Calculated properties

r²SCAN with HSE06 band edges gives the zinc vacancy (V_Zn) in ordered Cd₀.₂Zn₀.₈O in I-4m2, No. 119 (site 4e at 0 0 0.2, in the growth that favours it most) a formation energy at the VBM for charge state +2 of 4.08 eV and a formation energy at the VBM for charge state -2 of 6.66 eV.